Calculated properties

Calculations on Pb$_{3}$CdTe$_{4}$ (space group No. 12) with GGA-PBEsol yield a lowest optical phonon at the zone centre (negative if imaginary) of 43.91 cm⁻¹.
Calculations on Y$_{8}$GaP$_{3}$Se$_{4}$ (space group No. 166) with r²SCAN yield a colour CIELAB (L*) of 55, a colour CIELAB (a*) of 6, a colour CIELAB (b*) of -10 and a colour CIELAB (C*) of 12.
Calculations on Li$_{3}$Al$_{3}$Sb$_{2}$Te$_{2}$Br$_{2}$ (space group No. 115) with r2SCAN+rVV10 yield a bulk modulus of 32 GPa.
Calculations on gadolinium hafnate (space group No. 12) (at 600 K) with r²SCAN yield a frequency below which heat is carried in 100 nm grains (50%) of 55 cm-1 and a frequency below which heat is carried in 100 nm grains (90%) of 345 cm-1.
With r2SCAN+rVV10 shifted to the HSE06 gap, we obtain for AgCdBr$_{3}$ (space group No. 11) a refractive index at long wavelengths of 2.07, an electronic permittivity of 4.30, a refractive index at 589 nm of 2.15, a birefringence at long wavelengths of 0.033, a birefringence at 589 nm of 0.041 and a Abbe number of 19.
Calculations on bismuth niobate (space group No. 52) with r2SCAN for the defects, against the other code's G0W0 band edges yield a p-type doping limit above G0W0's valence-band top of 1.59 eV.
Calculations on RbBrCl$_{2}$ (space group No. 166) (+2% biaxial strain in the (0001) plane, other dimensions held) with G0W0+BSE yield a binding energy of the lowest direct exciton of 2.784 eV and an energy of the lowest bright exciton of 4.448 eV.
Calculations on MoSBr (space group No. 216) with HSE06+SOC yield a undoped conductivity over relaxation time (900 K) of 0.00054 ×10¹⁸ per Ω m s.
With r2SCAN+U, we obtain for PdF2-type cobalt fluoride (at 600 K) a lattice thermal conductivity of 3.0 W/(m K), an isotopically pure lattice thermal conductivity of 3.0 W/(m K), a lattice thermal conductivity in 100 nm grains of 2.7 W/(m K), a lattice thermal diffusivity of 0.80 mm²/s, an isochoric heat capacity of 3.70 MJ/(m³ K) and a heat capacity weighted anharmonic linewidth percent of frequency of 6.9.
With r2SCAN+rVV10, we obtain for amorphous indium germanium tin zinc oxide (In$_{0.62}$Ge$_{0.18}$Sn$_{0.13}$Zn$_{0.07}$O$_{1.62}$) (remark: a learned potential made the glass) a Cahill-Pohl minimum thermal conductivity at 300 K of 0.90 W/(m K), a Cahill-Pohl minimum thermal conductivity at high temperature of 1.0 W/(m K), a longitudinal speed of sound of 4.96 km/s and a transverse speed of sound of 2.47 km/s.
With r2SCAN+rVV10, we obtain for K$_{2}$CaMgP$_{2}$ (space group No. 72) a field gradient Vzz (P) of -2.50 ×10²¹ V/m² and a field gradient's asymmetry (P) of 0.99.
Calculations on AuScO$_{2}$ (space group No. 166) with r²SCAN yield a density of 8.24 g/cm³, an energy above competing phases of 18 meV/atom and a cohesive energy of 5.71 eV/atom.
Calculations on GeSi$_{3}$O$_{8}$ (space group No. 154) with r²SCAN yield a mean phonon frequency (Ge) of 309 cm-1, a mean phonon frequency (Si) of 602 cm-1 and a mean phonon frequency (O) of 533 cm-1.
With HSE, we obtain for KAgCO3 (space group Pcca) a calculated band gap of 3.78 eV.
Calculations on C9H10O3 (space group P21) with r2SCAN+rVV10 shifted to the HSE06 gap yield a refractive index at long wavelengths of 1.69, an electronic permittivity of 2.85, a refractive index at 589 nm of 1.72, a birefringence at long wavelengths of 0.088, a birefringence at 589 nm of 0.102 and a Abbe number of 29.
With r²SCAN, we obtain for LaRu$_{2}$ (space group No. 194) a states at the Fermi level per eV per atom of its element (La 5d) of 0.29, a states at the Fermi level per eV per atom of its element (La 4f) of 0.075 and a states at the Fermi level per eV per atom of its element (Ru 4d) of 1.06.